Computed values

r2SCAN+rVV10 gives ZrGe(110) deposited on CdTe(110) (remark: this method failed a lab check: work of separation) a work of separation of 0.937 J/m².
PBEsol gives Hf4ScGaN2 (#187) (+1% [1-100] uniaxial strain) a density of states within about 0.2 eV of the Fermi level of 0.559 states/eV per atom, an energy relative to the unstrained cell of 1.132 meV/atom and a uniaxial stress, positive in tension of 2.361 GPa.
MACE-MPA-0 (machine-learned potential) gives BeIn5O8 (F-43m) a longitudinal speed of sound in a polycrystal of 5.206 km/s, a transverse speed of sound in a polycrystal of 2.650 km/s and an elastic Debye temperature of 376.4 K.
r2SCAN predicts that Cu3GeO4 (#8) has a nearest neighbours (Ge–O) of 1.75 Å and a nearest neighbours (Cu–O) of 1.88 Å.
r2SCAN+rVV10 gives PdAuTe4 (#10) a colour CIELAB (L*) of 88, a colour CIELAB (a*) of 0.00, a colour CIELAB (b*) of 3 and a colour CIELAB (C*) of 3.
r2SCAN+rVV10 gives Tl2MnZr2Te6 (#12) an electrons per atom (filled shells, Tl 6s) of 1.9, a band centre from the valence band top (filled shells, Tl 6s) of -5.26 eV, an electrons per atom (filled shells, Tl 6p) of 1.1, an electrons per atom (filled shells, Mn 3d) of 5.4, a band centre from the valence band top (filled shells, Mn 3d) of -3.41 eV and an electrons per atom (filled shells, Zr 4d) of 2.8.
r2SCAN+U gives copper(II) hydrogen phosphate (CuHPO4) (#148) a mean Bader charge (Cu) of 1.34 e, a mean Bader charge (H) of 0.66 e, a mean Bader charge (P) of 3.88 e and a mean Bader charge (O) of -1.47 e.
r2SCAN+SOC gives Ba2ZnSbN (P21/m) (remark: The undoped crystal's own electrons and holes change the coefficient by 10 μV/K or more up to 10¹⁸ per cm³ at 600 K and up to 10¹⁹ at 900 K, and the second set's often at heavier doping and lower temperature too. Those values hang on the gap, and on giving electrons and holes the same relaxation time. r2SCAN usually makes a gap too narrow. HSE06 gives these bands a gap of 0.96 eV) a undoped conductivity over relaxation time (300 K) of 3e-05 ×10¹⁸ per Ω m s, a undoped conductivity over relaxation time (600 K) of 0.032 ×10¹⁸ per Ω m s and a undoped conductivity over relaxation time (900 K) of 0.40 ×10¹⁸ per Ω m s.
r2SCAN predicts that Cu3CrTe2S2 (#35) has a bulk modulus of 38 GPa.
r2SCAN gives NiRhPt2 (#65) a unscreened plasma energy of free electrons of 7.43 eV, a least unscreened plasma energy over polarisations of 6.85 eV, a plasmonic quality −ε1/ε2 at 633 nm of 0.93, a sunlight absorbed by an opaque piece of 22 %, a daylight through a 10 nm film of 16 % and a width of hyperbolic range of 0.00 eV.
HSE06+SOC gives electrons in Cu2CdGeSe2S2 (C2) a Seebeck coefficient at 900 K (doping 1e+18 per cm³) of -398 μV/K, a Seebeck coefficient at 900 K (doping 1e+19 per cm³) of -211 μV/K and a Seebeck coefficient at 900 K (doping 1e+20 per cm³) of -98 μV/K.
r2SCAN predicts that Mn4GaSiC2 (#187) has an absorption of a small sphere in water (400 to 700 nm) of 12 μm²/μm³ and an absorption of a small sphere in water (700 to 1350 nm) of 3.7 μm²/μm³.